Ga5ZnNb2 (Cmmm)
functional: MS1
cell volume (Z = 2): 247.7 Å³

MoCo3Al2 (P4/mmm)
functional: r2SCAN
unit cell volume: 70.15 Å³
number of formula units Z: 1

CdZnO2 (P3m1)
functional: vdW-DF-C09
unit cell volume: 168.4 Å³
number of formula units Z: 3
volume per atom: 14.03 Å³

GaAuYCd (F-43m)
functional: PBEsol
unit-cell volume: 318.2 Å³
number of atoms in the cell: 16